DFT results

[r²SCAN] MgTi₃N₄ (I4/mmm): unit cell volume (16 atoms) = 151.8 Å³, volume per atom = 9.490 Å³
[HSE06+D3] CsCl-type GdRh: unit-cell volume = 38.82 Å³, number of atoms in the cell = 2
[r²SCAN] gamma TiAl: cell volume = 32.32 Å³, number of atoms in the cell = 2
[PBE] K2CoPdF6 (P21/m): unit cell volume (20 atoms) = 299.6 Å³
[r²SCAN] Li2MgMn3O8 (R-3m): unit cell volume (hexagonal axes) = 409.9 Å³, number of formula units Z = 3, volume per atom = 9.760 Å³
[PBE] AlZnInO₄ (R3m): unit cell volume (hexagonal axes) = 246.2 Å³, number of atoms in the cell = 21, volume per atom = 11.72 Å³
[r²SCAN] HfWO4 (C2/m): cell volume V (Z = 4) = 275.8 Å³
[r²SCAN] LaMg₂In₃ (P6₃/mmc): volume of the unit cell = 310.2 Å³, number of atoms in the cell = 12, volume per atom = 25.85 Å³
[r2SCAN-L] SrHfO₃ (R-3c): unit cell volume (hexagonal axes) = 409.6 Å³, number of atoms in the cell = 30
[r2SCAN+rVV10] BeHgS₂ (P3m1): volume of the unit cell = 77.62 Å³, number of formula units Z = 1
[PBEsol] Au₃In (Pmm2): unit-cell volume (Z = 1) = 72.51 Å³, volume per atom = 18.13 Å³
[MACE-MPA-0 (a learned potential that was trained on PBE), at its own relaxed structure and not DFT's] beta-Ba₂TiO₄: unit-cell volume (Z = 4) = 518.8 Å³, volume per atom = 18.53 Å³
[Stillinger-Weber (force field)] Cd₄S₃Se (P3m1): cell volume = 204.2 Å³, number of formula units Z = 1
[LDA] GeTeO4 (Cmmm): volume of the conventional unit cell = 139.7 Å³, number of atoms in the cell = 12
[r2SCAN-L] Hf₅Pt₃ (P-4m2): conventional cell volume = 149.9 Å³, number of formula units Z = 1
[r2SCAN+D3(BJ)] Ga3AlP3N (Amm2): unit cell volume (Z = 2) = 278.6 Å³, volume per atom = 17.41 Å³
[r²SCAN] ordered TiGe₀.₅Si₀.₅ (P2₁/m): volume of the conventional unit cell = 122.7 Å³, number of atoms in the cell = 8
[r2SCAN+SOC] PbZnSSe (R3m): unit cell volume (hexagonal axes, 12 atoms) = 340.0 Å³
[SevenNet-l3i5 (machine-learned potential)] Ti₂Ta₃NbN₆ (P-6m2): unit cell volume (12 atoms) = 126.1 Å³
[SevenNet-l3i5+D3(BJ) (machine-learned potential)] Cs₂HfCl₃I₃ (R3m): volume of the unit cell (hexagonal axes, Z = 3) = 1049 Å³
[SevenNet-0 (machine-learned potential)] BaMnAs (P4/nmm) (remark: doubtful: it relaxed to a cell whose proportions differ from the given one's by over 8%): volume of the conventional unit cell = 185.1 Å³, number of atoms in the cell = 6, volume per atom = 30.86 Å³
[r²SCAN] La₂YTaO₅Se₂ (Cmcm): volume of the conventional unit cell (44 atoms) = 841.7 Å³
[BEEF-vdW] ordered Zr₁.₅Ti₁.₅Te₂ (Amm2): unit cell volume = 495.3 Å³, number of atoms in the cell = 20
[r2SCAN+rVV10] Sn₂OF₂ (C2/m): cell volume (Z = 4) = 360.8 Å³